Computed values

We ran r2SCAN+rVV10 on melt-quenched amorphous 71.7SnO2·8.7In2O3·13SiO2·6.5ZnO (remark: a learned potential made the glass) and found that its density is 6.189 g/cm³, its Young's modulus is 122.844 GPa, its mean coordination of the cations is 5.598, its mean bond length is 2.050 Å and its formation energy is -1.877 eV/atom.
We ran DFT-r2SCAN on Al2 Ge1 O6 Sr1 (space group C2/c) and found that its shear modulus is 29.9 GPa, its Young's modulus is 76.5 GPa, its Poisson ratio is 0.28, its density is 3.71 g/cm³, its hydrostatic bulk modulus is 48.5 GPa and its universal anisotropy index is 3.3.
When WPd2 (space group Immm) is calculated with DFT-r2SCAN, the nearest neighbours (Pd–Pd) is 2.71 Å and the nearest neighbours (W–Pd) is 2.75 Å.
We ran DFT-r2SCAN on Ca1 Cu6 La4 S10 (space group P-1) and found that its highest polar longitudinal frequency is 335 cm-1.
We ran DFT-r2SCAN on a silicon vacancy (V_{Si}) in sinoite (Si2N2O) (remark: v_Si(-3) may not be converged; v_Si(-4) may not be converged; v_Si can rearrange into a lower defect) and found that its transition level above valence band (-3/-4) is 3.93 eV.
We ran r2SCAN+U on calcium-ferrite-type CaCr2O4 (absolute temperature 600 K) and found that its frequency below which heat is carried (50%) is 118 cm-1 and its frequency below which heat is carried (90%) is 270 cm-1.
When Ca2 Hf1 O6 V1 (space group C2/m) is calculated with r2SCAN+U shifted to the HSE06 gap, the computed onset above band gap is 1.17 eV, the onset of direct absorption at 10 per μm is 4.45 eV, the direct absorption at 589 nm is 0.00 per μm and the efficiency of an ideal solar cell 0.5 μm thick by direct absorption is 3.5 %.
When a neutral oxygen vacancy (V_{O}) in B3 O9 Sc1 Sr3 (space group R-3) (at (0.03, 0.88, 0.14), Wyckoff 18f, μ_O at the O-rich limit) is calculated with DFT-r2SCAN, the unrelaxed formation energy is 6.74 eV and the change of net moment is 0.0 μB.